Computed values

Ni₂CuAuS₈ [C2/m, No. 12] / PBEsol+DMFT / electronic specific heat coefficient Cel/T: 15.60 mJ/(mol K²)
BaRuRhP₂ [I4̄m2, No. 119] / PBEsol+DMFT / electronic specific heat coefficient Cel/T: 4.070 mJ/(mol K²)